Computed values

[PBEsol] La₂CoNiO₆ (space group R3̄, no. 148) (remark: doubtful): unit cell volume (hexagonal axes, 30 atoms) = 329.4 Å³
[r²SCAN+D3(BJ)] NaLaTiO₄ (space group P4/nmm, no. 129): volume of the conventional unit cell (14 atoms) = 182.9 Å³
[r²SCAN] Pt5GaSn (space group P4/mmm): conventional cell volume = 117.8 Å³, number of formula units Z = 1
[PBE] KLaIr₄Ga₄ (space group P4/mmm, no. 123): cell volume (10 atoms) = 196.9 Å³